Calculated properties

r2SCAN and HSE06 run on BaAgPdF6 [P1] finished: static dielectric constant = 11.3